TiMgK2Te4 [I-42m] by r²SCAN → softest optical mode frequency at q = 0 (negative if unstable) 51.87 cm-1
MgCu2O4 [Pbcm] by r2SCAN + SOC → valence-band spin-splitting energy 0.00 meV, valence-band spin-splitting strength αv 0.00 eV Å, spin splitting ΔCB 0.00 meV, spin-splitting parameter α of the conduction band 0.00 eV Å
SnHgLi2S2Se2 [Fmm2] by DFT-LDA → V/N 23 Å3/atom
CaNb2O4 [Pbcm] by r2SCAN with the gap of HSE06, with independent particles → k (film, λ = 193 nm) 0.92, optical constant n of the film at a wavelength of 193 nm 1.26
HfS2 [R-3m], at 1.5 GPa by evGW0@PBEsol → calculated minimum direct band gap 3.088 eV
Ba3Zn2Sn7 [Cmmm] by r²SCAN → Vzz at the Zn nucleus 0.73 ×10²¹ V/m², asymmetry parameter η of the Zn EFG tensor 0.01, magnitude of CQ(Zn) 2.16 MHz, highest ν_NQR(Zn) 0.649 MHz
SrSiB2O6 [R-3] by r2SCAN shifted to the HSE06 gap → ordinary refractive index at 589 nm 1.72, refractive index nc at 589 nm 1.66
Ba2GaF8 [P-1] by HSE → maximum absolute site-projected moment within F spheres 0.35 μB
Rh3Ni4 [I4/mmm] by r²SCAN → bulk modulus B0 228 GPa
NaKSe [Pnma], hole carriers by r2SCAN + SOC → S (600 K, doping 1e+18 cm⁻³) 709 μV K⁻¹, S (600 K, doping 1e+19 cm⁻³) 511 μV K⁻¹, S (600 K, doping 1e+20 cm⁻³) 316 μV K⁻¹, S (600 K, doping 1e+21 cm⁻³) 137 μV K⁻¹
Al3GaO6 [P-1] by r²SCAN → electron density-of-states effective mass 0.38 m_e, NC (300 K) 5.9e+18 cm⁻³, energy difference between the first and second conduction bands 2.21 eV, hole mass 3.4 m_e, density of states effective mass of holes 4.2 m_e, valence band effective density of states Nv at 300 K 2.2e+20 cm⁻³
PuCe2K2S6 [C2/m] by r2SCAN+rVV10 → net magnetic moment μ 0.5 μ_B/atom
Sn2Au2PuBa [P-3m1] by r²SCAN → E_form -0.7 eV per atom
PdNa2Cl4 [P4/ncc] by r2SCAN + SOC → valence-band spin-splitting energy 0.00 meV, valence-band spin-splitting strength αv 0.00 eV Å, spin splitting ΔCB 0.00 meV, spin-splitting parameter α of the conduction band 0.00 eV Å
MgLi2SbS4 [Imma] by r²SCAN → interband imaginary permittivity ε″ at 3 eV 2.8, interband imaginary permittivity ε″ at 5 eV 11
CrTaTi [Imma] by r²SCAN → hyperbolic bandwidth 0.00 eV, average interband ε₂ between 800 and 2500 nm 43
CdCl2(0001) [R-3m]/BiOI(001) [P4/nmm] stack by r2SCAN+rVV10 → separation work 0.175 J/m², shortest distance across the interface 3.69 Å, interface dipole -0.0329 eV
Ru6Zr5Hf [Immm] by r²SCAN → 44 component of the elastic stiffness tensor in Voigt notation 71.7 GPa, 55 component of the elastic stiffness tensor in Voigt notation 131 GPa, 66 component of the elastic stiffness tensor in Voigt notation 71.9 GPa
inverse spinel Fe2NiO4 [Imma], on the r2SCAN+U structure by HISS → calculated band gap Eg 3.5 eV
Cu2BiO4 [I41/a] by r²SCAN → occupation n_6s per Bi atom 1.8, mean energy of the filled bismuth 6s states measured from the valence band edge -8.84 eV, occupation n_6p per Bi atom 1.3, mean energy of the filled bismuth 6p states measured from the valence band edge -4.42 eV, occupation n_3d per Cu atom 9.1, mean energy of the filled copper 3d states measured from the valence band edge -3.26 eV
a-Te0.5Si0.27Ge0.18Se0.05 by r2SCAN with HSE06's shift (remark: a learned potential made the glass) → refractive index n at λ = 1550 nm 3.358
W3MoO12 [Pm], +1.6% biaxial strain in the (001) plane by r²SCAN → E_strain 6.341 meV per atom, direction-averaged in-plane stress σip (positive for tension) 4.455 GPa
InPt3Mg2 [Cmmm] by r²SCAN → 44 component of the elastic stiffness tensor in Voigt notation 81.2 GPa, 55 component of the elastic stiffness tensor in Voigt notation 79.0 GPa, 66 component of the elastic stiffness tensor in Voigt notation 96.4 GPa
Ir5LaSi2 [Immm] by r²SCAN → unscreened Drude plasma energy 4.46 eV, minimum unscreened plasma energy over polarizations 4.12 eV, lowest bulk plasmon energy 15.95 eV, plasmonic figure of merit −ε′/ε″ at 633 nm 0.10, opaque-surface solar absorptance α_sol 40 %, VLT (10 nm film) 23 %